{"compound": "HfTiIn", "space_group": "P4/nmm", "method": "HSE06", "heat of formation [eV/atom]": 0.0}
{"compound": "Mg2Pt", "space_group": "I4/mcm", "system": "dilute Cu solute", "method": "r2SCAN", "remark": "it replaces Pt; with a chemical potential of -1.69 eV for the replaced atom", "heat of solution with respect to the pure elemental solute [eV]": 0.28}